Calculated properties

Formula & Space group & Functional & Result \\
\hline
Cr3MnFe4Al8Si8 & Cmm2, #35 & r2SCAN meta-GGA & unit cell volume 579.8 Å³; number of atoms in the cell 48; volume per atom 12.08 Å³ \\
Fe5Ge & P-3m1, #164 & r2SCAN meta-GGA & volume of the unit cell 71.82 Å³; number of formula units Z 1 \\
PbO & Pmn21 & r²SCAN+rVV10 & volume of the unit cell (Z = 2) 74.87 Å³ \\
RbLiFe2O4 & P1, #1 & r²SCAN+U & volume of the conventional unit cell 239.8 Å³; number of formula units Z 2 \\